Simulation summary

ZnCd7Te8 (space group #216), Ni replacing Zn, under the most favorable growth conditions for the defect
functional: r²SCAN+rVV10 with HSE06 band edges
E_form at the VBM (q = +1): 0.68 eV
E_form at the VBM (q = 0): 0.74 eV
E_form at the VBM (q = -1): 1.86 eV
E_form at the VBM (q = -2): 3.92 eV

V2ZrScO6 (space group #1)
functional: r²SCAN+U
second-order elastic constant C45: 2.5 GPa
second-order elastic constant C46: -4.1 GPa
second-order elastic constant C56: -9.3 GPa

MoZrScO6 (space group #102)
functional: r²SCAN+U and HSE06
wavenumber of the highest-lying longitudinal polar phonon: 808 cm-1

BaCuF5 (space group C2/m)
functional: r²SCAN
second-order elastic constant C46: -7.9 GPa

Ba4Au3 (space group C2/m)
functional: r²SCAN
PDOS(EF) of barium 5d orbitals per eV per atom of Ba: 0.69
PDOS(EF) of gold 5d orbitals per eV per atom of Au: 0.020

Al3CuSe5 (space group #1)
functional: r²SCAN
first-neighbor distance r(Al–Se): 2.36 Å
first-neighbor distance r(Cu–Se): 2.41 Å

Ga2Ru2La7 (space group #44)
functional: r²SCAN
absorption cross section per unit volume of a small sphere in water from 400 to 700 nm: 14 μm²/μm³
absorption cross section per unit volume of a small sphere in water from 700 to 1350 nm: 4.2 μm²/μm³

(221)-oriented In3MgSc4 surface (space group #51)
functional: r²SCAN+rVV10
vacuum work function: 3.91 eV

Ga4GeC4 (space group #186)
functional: HSE06
calculated Eg: 1.50 eV

InLuO3 (space group #185), calculated at 300 K
functional: r²SCAN
third-order anharmonic force in classically sampled thermal configurations as a percent of the harmonic force: 16
percentage of the inverse lifetime of heat-carrying phonons due to four-phonon collisions: 4
percentage of lattice thermal conductivity from wave-like tunnelling: 5

CoTc3 (space group #59)
functional: r²SCAN
cell volume per atom: 13.2 Å³ per atom

RbMnScSe3 (space group Cmcm)
functional: r²SCAN+rVV10
effective hole mass parallel to b: 1.2 m_0
effective mass of holes in the c direction: 3.8 m_0
mh* along a: 9.2 m_0

IrPtBi4 (space group P2/m)
functional: r²SCAN+rVV10
shear elastic modulus: 16.1 GPa
elastic modulus: 44.5 GPa
Poisson's ratio: 0.38
volumetric mass density: 13.1 g/cm³
bulk modulus of elasticity: 63.2 GPa
AU: 3.1

CoFeTa (space group #74)
functional: r²SCAN
volumetric mass density: 12.5 g/cm³

I-WCu2S4 (space group #121)
functional: r²SCAN+SOC
Seebeck coefficient S (undoped, DOS scattering, 900 K): 324 uV/K

TiMnCaSrO6 (space group #28)
functional: r²SCAN+U
main component Vzz of the EFG tensor at Sr: -2.55 ×10²¹ V/m²
asymmetry parameter of the electric field gradient at Sr: 0.95
absolute value of eQV_zz/h at the strontium nucleus: 18.8 MHz
highest Sr NQR frequency: 2.89 MHz
main component Vzz of the EFG tensor at Ca: -1.66 ×10²¹ V/m²
asymmetry parameter of the electric field gradient at Ca: 0.29

Pt8VNb (space group #65)
functional: PET-OMat-S (machine-learned potential)
minimum optical phonon frequency ω_min at the Γ point (imaginary modes negative): 58.03 cm-1

Al5MnHf (space group #123)
functional: r²SCAN
⟨V_Bader⟩(Hf): 16.4 Å3
⟨V_Bader⟩(Mn): 25.1 Å3
⟨V_Bader⟩(Al): 14.9 Å3

Ga3Pd4Y2 (space group #64)
functional: r²SCAN
calculated Eg: 0.00 eV

In6TlNa2 (space group #166)
functional: r²SCAN
nearest-neighbour In–In distance: 2.97 Å
first-neighbor distance r(Na–In): 3.43 Å
first-neighbor distance r(Na–Tl): 3.45 Å

Ti2CoBa4O10 (space group #64)
functional: HSE06
high-frequency dielectric constant: 4.41
n: 2.10
birefringence Δn: 0.083
below-bandgap Fresnel reflectance: 0.126
electronic polarizability αe: 31.5 Å³ per formula unit

AlAuCuSc (space group #216)
functional: r²SCAN
shear elastic modulus: 34.4 GPa
elastic modulus: 94.5 GPa
Poisson's ratio: 0.37
volumetric mass density: 8.55 g/cm³
bulk modulus of elasticity: 125 GPa
AU: 1.1

SrHfO3 (space group Cmcm)
functional: r²SCAN
cell volume per atom: 13.7 Å³ per atom

Cu2YSi2 (space group #139)
functional: r²SCAN
reflectance at a wavelength of 450 nm: 49 %
reflectance at a wavelength of 550 nm: 47 %
reflectance at a wavelength of 633 nm: 52 %
reflectance at a wavelength of 650 nm: 52 %